Simulation summary

[HSE06 hybrid DFT] hexagonal AgErPb (P-62m), hole carriers: thermopower at 300 K for a doping level of 1e+18 cm⁻³ = -11 μV K⁻¹, thermopower at 300 K for a doping level of 1e+19 cm⁻³ = -11 μV K⁻¹, thermopower at 300 K for a doping level of 1e+20 cm⁻³ = -10 μV K⁻¹, thermopower at 300 K for a doping level of 1e+21 cm⁻³ = 30 μV K⁻¹
[HSE06+SOC] orthorhombic NbRh2Sb2Y (Pmn21), electrons in the conduction band: thermopower at 300 K for a doping level of 1e+18 cm⁻³ = -486 μV K⁻¹, thermopower at 300 K for a doping level of 1e+19 cm⁻³ = -293 μV K⁻¹, thermopower at 300 K for a doping level of 1e+20 cm⁻³ = -137 μV K⁻¹, thermopower at 300 K for a doping level of 1e+21 cm⁻³ = -53 μV K⁻¹